* PdIn10S10 (space group Pbam, No. 55): r²SCAN+rVV10 effective mass of holes in the b direction 1.4 mₑ, hole eff. mass (a direction) 1.4 mₑ, hole effective mass along the c axis 2.0 mₑ
* FeHfF6 (space group P-1): r²SCAN+U effective hole mass m_h parallel to [10−1] 14 mₑ
* Cs2PdBr2F4 (space group I4/mmm, No. 139): r²SCAN+rVV10 basal-plane hole effective mass 2.8 mₑ, hole effective mass along the c axis 1.2 mₑ
* TlBiTeSe (space group R3m, No. 160): r²SCAN+rVV10 basal-plane hole effective mass 0.17 mₑ, hole effective mass along the c axis 0.27 mₑ
* Ag2SeO4 (space group Fddd, No. 70): r²SCAN hole effective mass along the c axis 3.4 mₑ, hole eff. mass (a direction) 3.5 mₑ, effective mass of holes in the b direction 5.7 mₑ
* C20H18CoN6O10 (space group P-1, No. 2): r²SCAN+rVV10 hole eff. mass (a direction) 12 mₑ
* CsFeUN3 (space group P2_1/m, No. 11): r²SCAN effective mass of holes in the b direction 0.62 mₑ, m_h* at 11° from [101] 45 mₑ
* CsLuTe2 (space group P6_3/mmc, No. 194): r²SCAN+rVV10 basal-plane hole effective mass 0.41 mₑ
* Li2Mn2Br7 (space group C2/m): r²SCAN+U+rVV10 hole band mass in a direction inclined at 16° to [100] 0.65 mₑ, valence-band hole effective mass at an angle of 16° to the reciprocal axis c* 1.8 mₑ, effective mass of holes in the b direction 5.9 mₑ
* SrGeF (space group R-3m, No. 166): r²SCAN basal-plane hole effective mass 3.0 mₑ, hole effective mass along the c axis 0.51 mₑ
* Ba2EuAlO5 (space group P2_1, No. 4): r²SCAN effective mass of holes in the b direction 2.2 mₑ, m_h* at 12° from [10−1] 6.1 mₑ, m_h* at 10° from [101] 17 mₑ
* VOF2 (space group P2_1/c, No. 14): r²SCAN+U hole eff. mass (a direction) 6.5 mₑ, effective mass of holes in the b direction 28 mₑ